First-principles data

r2SCAN run on (100)-oriented ScFeGa5 surface (P4/mmm) finished: surface energy = 1.27 J/m2
r2SCAN+rVV10 run on VNi2Zn (P4/mmm), (110) surface, 9.0 Å film finished: surface energy = 2.70 J/m2
r2SCAN run on eta2-CuAl (C2/m), (20-1) surface finished: surface energy = 1.50 J/m2
r2SCAN+rVV10 run on (310)-oriented AgMgGaSe3 surface (C2221) finished: surface energy = 0.52 J/m2
r2SCAN+rVV10 run on SrS3 (strontium trisulfide) (Aea2), (100) facet finished: surface energy = 0.45 J/m2
r2SCAN run on (010)-oriented CaMg2Ga surface (Cmcm), top layer Ca, then 2 Mg finished: surface energy = 0.78 J/m2
PBEsol run on (021)-oriented La2Pd4Al3 surface (Cmce) finished: surface energy = 1.27 J/m2
r2SCAN run on FeCoP (Pnma), (100) surface, ending in Fe over Co finished: surface energy = 1.91 J/m2
r2SCAN run on ScAlO3 perovskite (Pnma), (121) surface, ending in O over 2 O, O and O finished: surface energy = 1.67 J/m2
r2SCAN+rVV10 run on (210)-oriented BaAg2Te2 surface (Pnma) finished: surface energy = 0.56 J/m2
WC run on MoRuAl4 (Cmmm), (010) surface, 16.9 Å film (remark: doubtful: it includes the strain energy of another functional's geometry) finished: surface energy = 1.11 J/m2
r2SCAN run on (103)-oriented Ba2AgGa7 surface (P-4m2) finished: surface energy = 0.79 J/m2